| Compound | Space group | Case | Theory | Remark | DFT-r2SCAN transition-state energy for bond cleavage in H<sub>2</sub>O [eV] |
|---|---|---|---|---|---|
| Sn<sub>4</sub>Ti<sub>7</sub> | R-3m, #166 | (02-21)-oriented surface | r2SCAN meta-GGA | on (02−21), next to Ti, at a higher saddle than the lowest, with the bond at 1.29 Å | -0.508 |